Calculated properties

r2SCAN+rVV10 run on La2SiO5(100) [P21/c] grown on Sr2NBr(0001) [R-3m] finished: work of separation W_sep = 0.25 J m-2, minimum interfacial distance = 3.21 Å, dipole potential step across the interface = -0.20 eV
r2SCAN+rVV10 run on Cd(0001) bonded to RuB2(110) finished: work of separation W_sep = 1.74 J m-2, work of adhesion (lesser of the work of separation and twice the metal surface energy) = 0.92 J m-2, equilibrium contact angle = 0 degrees, separation between the metal and substrate slabs = 2.19 Å